First-principles data

* orthorhombic CW2: r2SCAN rms vibrational amplitude of W in the a direction at 298 K 0.051 angstrom, root-mean-square displacement of tungsten atoms along b at 298 K 0.054 angstrom, u_rms,∥c(W, 298 K) 0.052 angstrom, rms vibrational amplitude of C in the a direction at 298 K 0.062 angstrom, root-mean-square displacement of carbon atoms along b at 298 K 0.057 angstrom, u_rms,∥c(C, 298 K) 0.057 angstrom
* rhombohedral Cs2F12Ni3Pd in R-3m, #166: r2SCAN+U electron effective mass in the ab plane 14 m_e, effective mass of electrons along the crystallographic c axis 4.2 m_e
* MgI2(0001) (P-3m1)/BaMg2Sb2(0001) (P-3m1) heterointerface: r2SCAN+rVV10 with HSE06 band edges valence band step from BaMg2Sb2 to MgI2 -2.93 eV, conduction band step from BaMg2Sb2 to MgI2 0.0452 eV
* Ba2InAsSe5 in Cmc21: r2SCAN+rVV10 hull distance 36 meV atom⁻¹, cohesive energy Ec 3.96 eV atom⁻¹, ρ_calc 5.49 g/cc